sphalerite-type CdTe was studied in RPBE, where its cell volume V (Z = 4) equals 299.5 Å³.
Within HSE06, Li₂AgCl₃ [Immm, No. 71] is found to have a volume of the unit cell of 234.1 Å³ and a number of atoms in the cell of 12.
Within r2SCAN, Hf₃CN [Fddd, No. 70] is found to have a cell volume of 1150 Å³, a number of atoms in the cell of 80 and a volume per atom of 14.37 Å³.
KMg₂V₄Si₈O₂₄ [C2/m, No. 12] was studied in r2SCAN, where its cell volume V equals 927.4 Å³ and its number of formula units Z equals 2.
Within r²SCAN0, Rb2ZrF6 [P-3m1] is found to have a volume of the unit cell (Z = 1) of 153.4 Å³ and a volume per atom of 17.04 Å³.
Within HSE06+D3, ScBi₃Sb₂S₉ [P3m1, No. 156] is found to have a cell volume V (15 atoms) of 373.8 Å³.
full-Heusler LiPd₂Si was studied in MS1, where its volume of the conventional unit cell equals 202.3 Å³ and its number of formula units Z equals 4.
Zr2Al [I4/mmm] was studied in PET-OMAD-S (machine-learned potential), where its cell volume equals 120.8 Å³ and its number of formula units Z equals 2.
Within HSE06, Cd₃Be₂S₄Te [R3m, No. 160] is found to have a unit-cell volume (hexagonal axes) of 675.6 Å³ and a number of formula units Z of 3.
Within r²SCAN+rVV10, Cs2HgSnSe4 [P2/c] is found to have a volume of the unit cell (16 atoms) of 578.6 Å³ and a volume per atom of 36.16 Å³.
CaPt₂ZnSi [P4/nmm, No. 129] was studied in r²SCAN+D3(BJ), where its cell volume equals 175.2 Å³ and its number of formula units Z equals 2.
K₂MnSn₃O₈ [R3m, No. 160] was studied in HSE06, where its cell volume V (hexagonal axes) equals 685.0 Å³ and its number of atoms in the cell equals 42.